Simulation summary

r²SCAN+U gives Ca2NiSbO6 (space group P2_1/m) an energy above the convex hull of 58 meV atom⁻¹, a D(E_F) of 0.05 per eV per atom, an unrenormalized Sommerfeld coefficient γ_0 of 1.1 mJ/(mol K²), a ρ_calc of 5.15 g cm⁻³ and a formation energy with SOC of -2.210 eV per atom.
r²SCAN+rVV10 predicts that a-B21.2Y13.5Al7.6O46.2N11.5 (remark: a learned potential made the glass) has a vibrational entropy S_vib at 300 K of 1.80 k_B per atom and a zero-point energy of 102 meV atom⁻¹.
r²SCAN+rVV10 predicts that Ba3Te2 (space group R-3m) has an energy above the convex hull of 60 meV atom⁻¹, an E_coh of 3.97 eV per atom, a D(E_F) of 0.37 per eV per atom, an unrenormalized Sommerfeld coefficient γ_0 of 4.30 mJ/(mol K²), a ρ_calc of 4.39 g cm⁻³ and a formation energy with SOC of -1.627 eV per atom.
a learned potential, quasi-harmonic to first order, at constant pressure, on a structure that the potential relaxed and DFT didn't gives LiNd4Ga6Al6 (space group Im-3m) a constant-pressure heat capacity at 300 K from a machine-learning potential of 406 J/(mol K).
r2SCAN gives Ca3Cu4 (space group Cmcm) an energy above the convex hull of 9 meV atom⁻¹, an E_coh of 3.22 eV per atom, a D(E_F) of 0.54 per eV per atom, an unrenormalized Sommerfeld coefficient γ_0 of 8.89 mJ/(mol K²) and a ρ_calc of 4.25 g cm⁻³.
r2SCAN predicts that Ca2Ni2Al3 (space group C2/m) has an energy above the convex hull of 21 meV atom⁻¹, an E_coh of 3.92 eV per atom, a D(E_F) of 0.39 per eV per atom, an unrenormalized Sommerfeld coefficient γ_0 of 6.37 mJ/(mol K²) and a ρ_calc of 3.53 g cm⁻³.
r2SCAN gives gadolinium oxyfluoride (GdOF) (space group R-3m) a C_v(50 K) of 10.8 J/(mol K), a C_v(100 K) of 30.0 J/(mol K), a C_v(200 K) of 53.4 J/(mol K), a C_v(298 K) of 63.3 J/(mol K), a C_v(600 K) of 71.7 J/(mol K) and a C_v(1000 K) of 73.5 J/(mol K).
r2SCAN gives HfCoAl3 (space group Pnma) an energy above the convex hull of 105 meV atom⁻¹, an E_coh of 4.79 eV per atom, a D(E_F) of 0.55 per eV per atom, an unrenormalized Sommerfeld coefficient γ_0 of 6.55 mJ/(mol K²), a ρ_calc of 6.79 g cm⁻³ and a formation energy with SOC of -0.417 eV per atom.
PBEsol+DMFT gives TiW2Al5 (space group P4/mmm) a coefficient of the T-linear term in the electronic heat capacity of 10.752 mJ/(mol K²).
r²SCAN+rVV10 gives niobium oxide dibromide (NbOBr2) (space group C2) a C_v(50 K) of 27.6 J/(mol K), a C_v(100 K) of 57.2 J/(mol K), a C_v(200 K) of 80.8 J/(mol K), a C_v(298 K) of 88.8 J/(mol K), a C_v(600 K) of 96.4 J/(mol K) and a C_v(1000 K) of 98.4 J/(mol K).
r²SCAN, harmonic predicts that tetragonal double perovskite barium yttrium tantalate (Ba2YTaO6) has an upper-to-lower edge frequency ratio of the lowest phonon band gap (r2SCAN, 1 if no gap) of 1.21, a r2SCAN ZPE of 52.1 meV atom⁻¹ and a r2SCAN vibrational entropy at 298 K of 262 J/(mol K).
r2SCAN predicts that SrSc2In3 (space group P4/mmm) has an energy above the convex hull of 54 meV atom⁻¹, an E_coh of 3.35 eV per atom, a D(E_F) of 0.65 per eV per atom, an unrenormalized Sommerfeld coefficient γ_0 of 9.24 mJ/(mol K²) and a ρ_calc of 5.66 g cm⁻³.
r2SCAN predicts that Sc4CuAg (space group F-43m) has an energy above the convex hull of 0.0 meV atom⁻¹, an E_coh of 4.01 eV per atom, a D(E_F) of 1.03 per eV per atom, an unrenormalized Sommerfeld coefficient γ_0 of 14.64 mJ/(mol K²) and a ρ_calc of 4.74 g cm⁻³.
PBEsol+DMFT gives ZrV2S4Se2 (space group P-3m1) (ε_biax = -0.75% in the (0001) plane) a coefficient of the T-linear term in the electronic heat capacity of 48.348 mJ/(mol K²).
PBEsol+DMFT gives Ti6NiAs2 (space group P-62m) a coefficient of the T-linear term in the electronic heat capacity of 24.237 mJ/(mol K²).
r2SCAN predicts that CaCl2-type platinum dioxide (PtO2) has an average linear thermal expansion coefficient at 300 K of 4.714 ppm/°C, a heat-capacity-weighted average of the mode Grüneisen parameters at 300 K of 1.220, a C_p at 300 K of 52.68 J/(mol K) and an entropy at 298.15 K of 47.52 J/(mol K).